DFT results

Crystal & Symmetry & Method & Result \\
\hline
RhB & P-6m2 & MS2 & unit cell volume 20.48 Å³; number of formula units Z 1; volume per atom 10.24 Å³ \\
cubic NaRa$_{2}$O$_{6}$Cl & Fm$\bar{3}$m & r2SCAN & unit cell volume (40 atoms) 557.1 Å³ \\
orthorhombic Rb$_{2}$MnO$_{4}$ & Pnma & r2SCAN+U & unit cell volume 513.8 Å³; number of atoms in the cell 28; volume per atom 18.35 Å³ \\
trigonal SrZrF$_{6}$ & P312 & PET-MAD-S 1.6 (machine-learned potential) & unit cell volume (8 atoms) 144.5 Å³; volume per atom 18.06 Å³ \\
tetragonal LuNi$_{2}$B$_{2}$C & I4/mmm & HSE06 & unit cell volume (12 atoms) 124.6 Å³; volume per atom 10.38 Å³ \\
orthorhombic CaNiIn$_{2}$O$_{5}$ & Cmcm & r2SCAN+U & unit cell volume (36 atoms) 430.2 Å³ \\
chloromagnesite (MgCl$_{2}$) & - & PET-OMat-S+D3(BJ) (machine-learned potential) & unit cell volume (hexagonal axes, 9 atoms) 198.5 Å³; volume per atom 22.05 Å³ \\
LaLu2Co2B2O3 & I4/mmm & PET-MAD-S 1.6 (machine-learned potential) & unit cell volume (20 atoms) 245.2 Å³ \\
TiNbCo4 & F-43m & PBEsol & unit cell volume 286.1 Å³; number of formula units Z 4 \\
orthorhombic HfTiSi$_{4}$ & Amm2 & PBEsol & unit cell volume (12 atoms) 179.1 Å³ \\
tetragonal VNbC$_{2}$ & P4/mmm & RPBE & unit cell volume (Z = 1) 41.66 Å³ \\
PtCd2 & Fm-3m & rSCAN & unit cell volume (12 atoms) 258.9 Å³; volume per atom 21.57 Å³ \\
rock-salt CdS & Fm$\bar{3}$m & vdW-DF-C09 & unit cell volume 159.8 Å³; number of formula units Z 4; volume per atom 19.98 Å³ \\
triclinic Ga$_{15}$TiSn$_{7}$IrO$_{40}$ & P1 & r2SCANh & unit cell volume (Z = 1) 759.0 Å³ \\
rhombohedral CsNa$_{2}$P & R3m & MACE-MPA-0 (machine-learned potential) & unit cell volume (hexagonal axes) 408.3 Å³; number of atoms in the cell 12 \\
hexagonal Ni$_{2}$SeS & P$\bar{6}$m2 & PBE & unit cell volume 57.87 Å³; number of formula units Z 1 \\
hexagonal Ca$_{2}$Zn$_{2}$SiGe & P$\bar{6}$m2 & HSE06 & unit cell volume (6 atoms) 130.2 Å³; volume per atom 21.70 Å³ \\
hexagonal GdAl$_{2}$ & P6$_{3}$/mmc & PBE & unit cell volume 248.5 Å³; number of atoms in the cell 12; volume per atom 20.71 Å³ \\
monoclinic Si$_{2}$GeC & Cm & PBE & unit cell volume 247.1 Å³; number of formula units Z 4 \\
orthorhombic Sc$_{2}$TiN & Immm & rev-vdW-DF2 & unit cell volume 133.7 Å³; number of formula units Z 2 \\
tetragonal Nb$_{2}$MoCo & P4/mmm & r2SCAN & unit cell volume (4 atoms) 62.83 Å³ \\
monoclinic KNa$_{2}$HfF$_{8}$ & P2/m & r2SCAN & unit cell volume 184.9 Å³; number of formula units Z 1 \\
tetragonal TaPd$_{2}$Pt & P4/mmm & MACE-MPA-0 (machine-learned potential) & unit cell volume 63.00 Å³; number of formula units Z 1 \\
monoclinic EuCl$_{3}$ & P2$_{1}$/m & r2SCAN+rVV10 & unit cell volume 196.5 Å³; number of formula units Z 2 \\
tetragonal Nb$_{2}$S & P4/nmm & r2SCAN & unit cell volume 105.9 Å³; number of formula units Z 2 \\
LuTe2 & C2/m & r2SCAN & unit cell volume 389.0 Å³; number of formula units Z 4 \\
trigonal Co$_{2}$B$_{6}$O$_{9}$F$_{3}$(NO$_{3}$) & P3 & r2SCAN+U+rVV10 & unit cell volume 237.1 Å³; number of formula units Z 1; volume per atom 9.880 Å³ \\
trigonal Mo$_{2}$C & P$\bar{3}$m1 & PBEsol & unit cell volume 36.80 Å³; number of atoms in the cell 3; volume per atom 12.27 Å³ \\
rhombohedral CsNa$_{2}$YCl$_{6}$ & R3 & LDA & unit cell volume (hexagonal axes) 802.8 Å³; number of atoms in the cell 30; volume per atom 26.76 Å³ \\
rhombohedral Pb$_{5}$S$_{4}$Te & R$\bar{3}$m & r2SCAN & unit cell volume (hexagonal axes) 844.4 Å³; number of formula units Z 3 \\
tetragonal ScZr$_{2}$Al & I$\bar{4}$m2 & PBEsol & unit cell volume 163.0 Å³; number of atoms in the cell 8 \\
orthorhombic SrYV$_{2}$O$_{6}$ & Pmn2$_{1}$ & PBE+U & unit cell volume 237.0 Å³; number of formula units Z 2 \\